Task: estimate the PET-OMat-S (machine-learned potential) result for monoclinic La3 Ru2 Sn3 [C2/m].
Answer: formation energy per atom -0.61 eV per atom

Q: What does LDA give for trigonal Re1 S2 Se4 Ta2 [P3m1] (remark: doubtful: it includes the strain energy of another functional's geometry)?
A: The formation energy per atom is -0.68 eV per atom.

Task: estimate the HSE result for tetragonal Au2 Ga1 Y3 [P4/mmm] (remark: doubtful: it includes the strain energy of another functional's geometry).
Answer: formation energy per atom -0.83 eV per atom

Q: What does r²SCAN give for orthorhombic Ga1 Ge3 O16 Ta1 Ti3 [Cmmm]?
A: The formation energy per atom is -2.57 eV per atom.

Task: estimate the r²SCAN result for cubic Ca3 Er1 O4 [Pm$\bar{3}$m].
Answer: formation energy per atom -3.15 eV per atom

Task: estimate the r²SCAN result for orthorhombic B2 Hf1 Ta1 [Amm2].
Answer: formation energy per atom -0.83 eV per atom

Q: What does r²SCAN give for rhombohedral As1 F3 O4 Sn3 [R3]?
A: The formation energy per atom is -1.81 eV per atom.

Task: estimate the LDA result for orthorhombic Au3 Ta1 [Pmmn] (remark: doubtful: it includes the strain energy of another functional's geometry).
Answer: formation energy per atom -0.06 eV per atom